Computed values

r²SCAN run on orthorhombic MnGeO4 (Pmn21, orthorhombic), temperature: 300, grain: 20 finished: four-phonon contribution to the total scattering rate of heat-carrying phonons at 300 K (BTE, r2SCAN) = 2.8 %, phonon mean free path at 50% cumulative lattice thermal conductivity at 300 K (BTE, r2SCAN) = 83.7 nm
r2SCAN+rVV10 run on orthorhombic ordered K1.5Na0.5MgSiO4 (Pca21, orthorhombic), temperature: 300 finished: four-phonon contribution to the total scattering rate of heat-carrying phonons at 300 K (BTE, r2SCAN) = 28.0 %, phonon mean free path at 50% cumulative lattice thermal conductivity at 300 K (BTE, r2SCAN) = 0.8 nm
r²SCAN run on monoclinic Na5UO5 (C2/m, monoclinic), temperature: 300 finished: four-phonon contribution to the total scattering rate of heat-carrying phonons at 300 K (BTE, r2SCAN) = 6.1 %, phonon mean free path at 50% cumulative lattice thermal conductivity at 300 K (BTE, r2SCAN) = 25.4 nm
r2SCAN+rVV10 run on hexagonal ordered W0.25Mo0.75S2 (P63/mmc, hexagonal), temperature: 300 finished: four-phonon contribution to the total scattering rate of heat-carrying phonons at 300 K (BTE, r2SCAN) = 1.4 %, phonon mean free path at 50% cumulative lattice thermal conductivity at 300 K (BTE, r2SCAN) = 202.8 nm
r²SCAN run on tetragonal Ag2CuSbS4 (I-42m, tetragonal), temperature: 300 finished: four-phonon contribution to the total scattering rate of heat-carrying phonons at 300 K (BTE, r2SCAN) = 32.0 %, phonon mean free path at 50% cumulative lattice thermal conductivity at 300 K (BTE, r2SCAN) = 7.7 nm
r²SCAN run on hexagonal BaGeO3 (P63cm, hexagonal), temperature: 300 finished: four-phonon contribution to the total scattering rate of heat-carrying phonons at 300 K (BTE, r2SCAN) = 8.2 %, phonon mean free path at 50% cumulative lattice thermal conductivity at 300 K (BTE, r2SCAN) = 15.9 nm